Simulation summary

Within r2SCAN, ordered Cd$_{0.25}$Zn$_{0.75}$Se (space group P$\bar{4}$3m, no. 215) is found to have a mean energy of the longitudinal polar phonons of 29 meV, an electronic permittivity behind the polarons of 6.46 and a static permittivity behind the polarons of 9.7.